Calculated properties

crystal; space group; method; remark; result
tetragonal ZrAlGa2; #123; PBEsol; -; "unit cell volume 66.90 Å³; number of atoms in the cell 4"
orthorhombic ZrHf2SiO8; #47; SevenNet-0 (machine-learned potential); -; unit cell volume (12 atoms) 141.2 Å³
cubic Li3Ga; #225; LDA; doubtful; unit cell volume (16 atoms) 233.5 Å³
1T-PdSe2; -; r²SCAN+D3(BJ); -; "unit cell volume 59.35 Å³; number of formula units Z 1; volume per atom 19.78 Å³"
trigonal SrB12H12; #159; r2SCAN; -; "unit cell volume (50 atoms) 491.0 Å³; volume per atom 9.820 Å³"
rhombohedral ordered Sn0.375Ge0.375Si0.25; #160; r2SCAN; -; "unit cell volume (hexagonal axes) 635.9 Å³; number of atoms in the cell 24; volume per atom 26.50 Å³"
cubic PdHg; #198; PBE; -; "unit cell volume 150.3 Å³; number of formula units Z 4"
delafossite CuScO2; R-3m; r2SCAN; -; "unit cell volume (hexagonal axes) 154.3 Å³; number of atoms in the cell 12; volume per atom 12.86 Å³"
RuGa3; P42/mnm; r2SCAN; -; "unit cell volume 280.8 Å³; number of atoms in the cell 16"
trigonal Ti5MoCN5; #156; vdW-DF2; -; "unit cell volume 124.1 Å³; number of formula units Z 1"
ilmenite-type LiNbO3; #148; SevenNet-0 (machine-learned potential); -; "unit cell volume (hexagonal axes) 350.6 Å³; number of atoms in the cell 30; volume per atom 11.69 Å³"
rhombohedral SiSn; #166; SevenNet-0 (machine-learned potential); -; "unit cell volume (hexagonal axes) 331.6 Å³; number of formula units Z 6"
Ti3N4; Pnma; PBEsol; -; "unit cell volume 273.1 Å³; number of atoms in the cell 28"
rhombohedral Li8Pd9Pb3; #166; r2SCAN; -; "unit cell volume (hexagonal axes) 955.8 Å³; number of atoms in the cell 60; volume per atom 15.93 Å³"
bcc Fe; -; PBE; -; "unit cell volume 22.76 Å³; number of atoms in the cell 2; volume per atom 11.38 Å³"
trigonal LaAlWO6; #149; r²SCAN+D3(BJ); -; unit cell volume (9 atoms) 114.2 Å³